Simulation summary

hexagonal cadmium monosulfide, (10-10) surface plane, film 10.7 angstroms in thickness; HSE06@PBE; computed band gap Eg: 2.32 eV [measured: bulk CdS (hexagonal, P63mc): band gap = 2.42 eV]
AsBaMg2Sb in C2/m; HSE; computed band gap Eg: 1.47 eV
halite (common salt); HSE06@PBE; computed band gap Eg: 6.49 eV [measured: band gap = 9.0 eV]
HfZrO4 in Pmmn, +0.75% biaxial strain in the (001) plane; PBE0@PBE; computed band gap Eg: 6.86 eV
B3Ba2BrS6 in P-6; HSE; computed band gap Eg: 3.42 eV
magnesium monosulfide in Fm-3m, lattice parameters set to MgSe values; GW (G0W0 from PBE); computed band gap Eg: 3.82 eV
Cd2P4SiSn in I-4; G0W0 with spin-orbit coupling; computed band gap Eg: 2.03 eV
FLu2NbO5 in P2/c; HSE; computed band gap Eg: 5.05 eV